Calculations on tetragonal Zr$_{2}$Au (I4/mmm) with DFT-PBE yield a magnetic moment of 0.00 μB/formula unit. Calculations on tetragonal MnCo$_{2}$Ir$_{2}$ZnGa$_{2}$ (P4mm) with BEEF-vdW (remark: another spin order may be lower) yield a magnetic moment of 4.52 μB/formula unit. Calculations on tetragonal GdYIn$_{2}$Al$_{4}$ (P4/mmm) with DFT-HSE06 (remark: another spin order may be lower) yield a magnetic moment of 7.00 μB/formula unit. Calculations on monoclinic Li$_{3}$Np$_{2}$ZrS$_{6}$ (C2/m) with DFT-r2SCAN yield a magnetic moment of 0.00 μB/formula unit. With DFT-r2SCAN, we obtain for hexagonal Zr$_{2}$CrN (P6$_{3}$/mmc) (remark: another spin order may be lower) a magnetic moment of 2.22 μB/formula unit. Calculations on tetragonal Pt$_{2}$VNiGe$_{2}$ (P$\bar{4}$m2) with DFT-r2SCAN (remark: another spin order may be lower) yield a magnetic moment of 2.83 μB/formula unit. With HISS, we obtain for triclinic HfTiV$_{2}$Se$_{2}$Te$_{6}$ (P1) (remark: another spin order may be lower) a magnetic moment of 3.93 μB/formula unit. Calculations on orthorhombic ScHfSb (Cmcm) with r2SCAN+rVV10 yield a magnetic moment of 0.00 μB/formula unit. With r2SCAN+rVV10, we obtain for BaSnGe3O9 (P-6c2) a magnetic moment of 0.00 μB/formula unit. Calculations on rhombohedral LuBr$_{3}$ (R$\bar{3}$c) with r2SCAN+rVV10 yield a magnetic moment of 0.00 μB/formula unit. Calculations on Ba2YCoO5 (P21/c) with r2SCAN+U yield a magnetic moment of 0.00 μB/formula unit. With DFT-r2SCAN, we obtain for orthorhombic Ti$_{3}$NiAl$_{5}$ (Imma) a magnetic moment of 2.18 μB/formula unit. Calculations on BiRhTe (P213) with r2SCAN+rVV10 yield a magnetic moment of 0.00 μB/formula unit. With r2SCAN+D4, we obtain for brucite-type Cd(OH)$_{2}$ a magnetic moment of 0.00 μB/formula unit. With r2SCAN+rVV10, we obtain for triclinic K$_{2}$(NO$_{2}$)(NO$_{3}$) (P1) a magnetic moment of 0.00 μB/formula unit. Calculations on tetragonal Ca$_{2}$ScFe$_{3}$O$_{8}$ (P4/mmm) with DFT-r2SCAN yield a magnetic moment of 0.00 μB/formula unit. Calculations on tetragonal MgFe$_{4}$Rh$_{5}$ (P4/mmm) with DFT-PBEsol yield a magnetic moment of 17.29 μB/formula unit. Calculations on triclinic Rh$_{2}$CoNi$_{5}$Ag$_{4}$ (P1) with DFT-PBEsol (remark: another spin order may be lower) yield a magnetic moment of 5.50 μB/formula unit. With HISS, we obtain for orthorhombic Fe$_{3}$Se (Cmcm) (remark: another spin order may be lower) a magnetic moment of 9.80 μB/formula unit. With DFT-PBE, we obtain for tetragonal CaMnBi$_{2}$ (P4/nmm) (remark: not the ground state) a magnetic moment of 3.70 μB/formula unit. Calculations on hexagonal MoReTe$_{4}$ (P$\bar{6}$m2) with DFT-r2SCAN (remark: another spin order may be lower) yield a magnetic moment of 0.98 μB/formula unit. With optB88-vdW, we obtain for cubic Co$_{5}$O$_{8}$ (F$\bar{4}$3m) a magnetic moment of 4.92 μB/formula unit. With RPBE, we obtain for filled skutterudite CeFe₄P₁₂ a magnetic moment of 0.00 μB/formula unit. Calculations on Cr22ReO68(PO4) (Pm) with r2SCAN+rVV10 yield a magnetic moment of 0.00 μB/formula unit.